Computed values

Compound  Space group  Method  Result
Y<sub>5</sub>Co<sub>2</sub>Ag  I4/mcm, No. 140  r²SCAN  magnetic moment on the cobalt atom 1.02 μ_B; magnetic moment on the silver atom 0.03 μ_B
Fe2(PO4)3  R-3c  r²SCAN+U  magnetic moment on the iron atom 4.07 μ_B
NiPtCuGa  F-43m, No. 216  r²SCAN  magnetic moment on the nickel atom 0.13 μ_B
HfVSe<sub>4</sub>  C2/m, No. 12  r²SCAN+rVV10  magnetic moment on the vanadium atom 1.38 μ_B
Li<sub>4</sub>Mn<sub>3</sub>NbS<sub>8</sub>  R-3m, No. 166  r²SCAN  magnetic moment on the manganese atom 4.09 μ_B; magnetic moment on the niobium atom 0.40 μ_B
V<sub>2</sub>RuGa  F-43m, No. 216  r²SCAN  magnetic moment on the ruthenium atom 0.37 μ_B
CsSrVI6  C2  r²SCAN+U+rVV10  magnetic moment on the vanadium atom 2.01 μ_B
CoTi4Te4  Ibam  r²SCAN+rVV10  magnetic moment on the cobalt atom -0.19 μ_B